{"formula": "Ca3MoO6", "sg": "#12", "case": "electrons in the conduction band", "xc": "r2SCAN+SOC", "Seebeck coefficient at 300 K (doping 1e+18 per cm³) [μV/K]": -581, "Seebeck coefficient at 300 K (doping 1e+19 per cm³) [μV/K]": -384, "Seebeck coefficient at 300 K (doping 1e+20 per cm³) [μV/K]": -205, "Seebeck coefficient at 300 K (doping 1e+21 per cm³) [μV/K]": -88}
{"formula": "Y3Ge5/GaN(10-10)", "xc": "r2SCAN", "interface energy [J/m²]": 0.43}
{"formula": "AuLaZn", "sg": "#194", "xc": "r2SCAN", "field gradient Vzz (La) [×10²¹ V/m²]": 2.98, "field gradient's asymmetry (La)": 0.00, "quadrupole coupling size (La) [MHz]": 14.8, "highest NQR line (La) [MHz]": 3.18, "field gradient Vzz (Zn) [×10²¹ V/m²]": 10.6, "field gradient's asymmetry (Zn)": 0.00}
{"formula": "BiSe3Si", "sg": "#148", "case": "for T = 300 K", "xc": "r2SCAN+rVV10", "lattice thermal conductivity (a) [W/(m K)]": 3.5, "lattice thermal conductivity (b) [W/(m K)]": 3.5, "lattice thermal conductivity (c) [W/(m K)]": 0.93}
{"formula": "L12 NiPt3", "case": "(211) facet", "xc": "r2SCAN", "surface energy [J/m²]": 1.99}
{"formula": "BiO6Sr2Ta", "sg": "#225", "xc": "MACE-MPA-0 (machine-learned potential)", "formation energy [eV per atom]": -2.59}
{"formula": "IrO5Ru2", "sg": "#12", "xc": "r2SCAN", "volume [Å³ per atom]": 11.0}
{"formula": "Al3BNi8", "sg": "#89", "xc": "PBEsol", "elastic constant C33 [GPa]": 210.0, "elastic constant C44 [GPa]": 32.54, "Poisson's ratio (Hill average)": 0.389, "longitudinal speed of sound in a polycrystal [km/s]": 5.606, "transverse speed of sound in a polycrystal [km/s]": 2.388, "elastic Debye temperature [K]": 360.6}
{"formula": "AlGeS3Tl", "sg": "#11", "case": "S vacancy, reduced coordinates (0.64, 0.25, 0.4), position 2e", "xc": "r2SCAN with HSE06 band edges", "remark": "further charges may be stable", "emission width at 300 K (electron capture at charge +1) [eV]": 0.30}
{"formula": "Rh2Sn2Sr", "sg": "#129", "xc": "r2SCAN+rVV10", "formation energy [eV per atom]": -0.69}
{"formula": "N8Na3Pa3U", "sg": "#166", "xc": "r2SCAN shifted to the HSE06 gap", "onset of direct absorption at 1 per μm [eV]": 3.59, "calculated onset above band gap [eV]": 0.34, "onset of direct absorption at 10 per μm [eV]": 4.00, "direct absorption at 589 nm [per μm]": 0.00, "efficiency of an ideal solar cell 0.5 μm thick by direct absorption [%]": 1.0}
{"formula": "AgAsS3Zn", "sg": "#9", "case": "electrons in the conduction band", "xc": "r2SCAN+SOC", "highest power factor over relaxation time (300 K) [×10¹⁰ W/(m K² s)]": 18, "highest power factor over relaxation time (600 K) [×10¹⁰ W/(m K² s)]": 40, "highest power factor over relaxation time (900 K) [×10¹⁰ W/(m K² s)]": 51}
{"formula": "BaPt(BO3)2", "sg": "R-3", "xc": "r2SCAN", "isochoric specific heat at 298 K [J/(g K)]": 0.351}
{"formula": "O6PSrV", "sg": "#14", "xc": "r2SCAN shifted to the HSE06 gap", "refractive index at long wavelengths": 1.91, "electronic permittivity": 3.64, "refractive index at 589 nm": 1.96, "birefringence at long wavelengths": 0.125, "birefringence at 589 nm": 0.141, "Abbe number": 24}
{"formula": "GeORb2SSe", "sg": "#12", "xc": "r2SCAN+rVV10", "nearest neighbours (Ge–O) [Å]": 1.85, "nearest neighbours (Ge–S) [Å]": 2.15, "nearest neighbours (Ge–Se) [Å]": 2.28, "nearest neighbours (Rb–S) [Å]": 3.24}
{"formula": "Bi4Mg2Sr3", "sg": "#12", "xc": "r2SCAN+rVV10", "resistivity times mean free path along worst axis [×10⁻¹⁶ Ω m²]": 272}
{"formula": "NaAgCdSiTe4", "sg": "I-4", "case": "on the lattice of NaAgZnSiTe4", "xc": "TASK", "calculated smallest direct gap [eV]": 2.476}
{"formula": "FScSe", "sg": "#12", "xc": "r2SCAN+D3(BJ)", "density [g/cm³]": 4.446, "mean distance to the nearest neighbour [Å]": 2.333, "lattice constant a [Å]": 9.442, "lattice constant b [Å]": 3.734, "lattice constant c [Å]": 6.349, "β of the conventional cell [°]": 107.5}
{"formula": "AlCu6Zn", "sg": "#187", "xc": "r2SCAN", "bulk modulus [GPa]": 151}
{"formula": "CsGdS2", "sg": "#166", "xc": "r2SCAN+rVV10", "highest phonon frequency [cm-1]": 284, "highest longitudinal phonon frequency at gamma [cm-1]": 280, "mean phonon frequency [cm-1]": 149, "Debye temperature of the mean phonon frequency [K]": 285, "widest phonon gap [cm-1]": 30, "zero point energy [meV/atom]": 27.7}
{"formula": "Ti2AlC/In2AsP(001)", "xc": "r2SCAN with HSE06 band edges", "remark": "this method failed a lab check: a barrier's change between two contacts on one III–V crystal; this method failed a lab check: a barrier's change between two nitrides or other such compounds on Si or Ge", "hole barrier [eV]": 0.97}
{"formula": "rock-salt NY", "xc": "r2SCAN", "Frohlich mass (hole) [m_e]": 0.53, "Frohlich mass (electron) [m_e]": 0.26}
{"formula": "B2Be2CaFKO6", "sg": "#163", "case": "for T = 300 K", "xc": "r2SCAN", "cubic forces at classical thermal displacements percent of harmonic": 13, "four phonon percent of heat carrying phonons scattering": 11, "tunnelling percent of conductivity": 12}
{"formula": "o'-O5P2", "sg": "#62", "case": "for T = 600 K", "xc": "r2SCAN+rVV10", "frequency below which heat is carried (50%) [cm-1]": 101, "frequency below which heat is carried (90%) [cm-1]": 466}
{"formula": "Al5CuIr4", "sg": "#123", "xc": "PET-MAD-S 1.6 (machine-learned potential)", "lowest optical phonon at the zone centre (negative if imaginary) [cm⁻¹]": 61.74}
{"formula": "AlAuO2", "sg": "#33", "xc": "r2SCAN", "mean electron effective mass [electron masses]": 0.98}
{"formula": "Mg14MnO16V", "sg": "#47", "xc": "r2SCAN+U shifted to the HSE06 gap", "refractive index at 589 nm (along a)": 1.79, "refractive index at 589 nm (along b)": 1.77, "refractive index at 589 nm (along c)": 1.80}
{"formula": "AuMgPd", "sg": "#8", "xc": "r2SCAN", "mean Bader charge (Mg) [e]": 1.61, "mean Bader charge (Pd) [e]": -0.79, "mean Bader charge (Au) [e]": -0.82}
{"formula": "CsMgNiCl6", "sg": "C2", "xc": "r2SCAN+U+rVV10", "formation energy [eV per atom]": -1.50}
{"formula": "C13H11ClCuN3", "sg": "#36", "case": "substitutional S on the Cl site", "xc": "DD-RSH-CAM", "remark": "further charges may be stable", "transition level above valence band (0/-1) [eV]": 2.95, "transition level below conduction band (0/-1) [eV]": 0.59}
{"formula": "As2Pd2Y", "sg": "#164", "case": "cell parameters taken from YCu2As2", "xc": "HISS+SOC", "calculated band gap [eV]": 0.00}
{"formula": "RbLuS2", "sg": "R-3m", "case": "at 300 K", "xc": "r2SCAN+rVV10", "cubic forces at classical thermal displacements percent of harmonic": 19, "four phonon percent of heat carrying phonons scattering": 12, "tunnelling percent of conductivity": 1}